Co$_4$PtSi$_5$ (cobalt platinum silicide) (space group P4/m) / HISS (remark: doubtful) / cell volume V (10 atoms) 110.3 Å³
TaAu$_2$ intermetallic (space group P6/mmm) / BEEF-vdW / cell volume V (3 atoms) 53.43 Å³ / volume per atom 17.81 Å³
K2FeGeSi2O9 (space group P21/m) / r²SCAN+U / cell volume V 393.3 Å³ / number of atoms in the cell 30
AgCrTeF$_2$ (space group P4/mmm) / r2SCAN / cell volume V (5 atoms) 90.05 Å³ / volume per atom 18.01 Å³
InSeF (space group P6$_3$mc) / SevenNet-0 (machine-learned potential) / cell volume V 119.8 Å³ / number of atoms in the cell 6
TaCo$_2$B$_2$ (tantalum cobalt boride) (space group C2/m) / r2SCAN / cell volume V 194.2 Å³ / number of formula units Z 4
NaCaPS$_4$ (space group P2$_1$/m) / r2SCAN / cell volume V 324.2 Å³ / number of atoms in the cell 14
Tl$_2$Hg$_3$Te$_2$Se$_2$ (space group C2/c) / r2SCAN / cell volume V 1154 Å³ / number of atoms in the cell 36 / volume per atom 32.06 Å³
Li$_2$CdSiSe$_3$Te (space group Cm) / r2SCAN / cell volume V 406.9 Å³ / number of atoms in the cell 16 / volume per atom 25.43 Å³
CsPdTl intermetallic (space group P4/nmm) / r2SCAN / cell volume V (6 atoms) 209.6 Å³
Cs5HBrF3 (space group Cm, No. 8) / r2SCAN / cell volume V (Z = 2) 645.0 Å³
(NH$_4$)$_2$PtBr$_6$ (space group Fm$\bar{3}$m) / r²SCAN+rVV10 / cell volume V 1082 Å³ / number of atoms in the cell 68 / volume per atom 15.91 Å³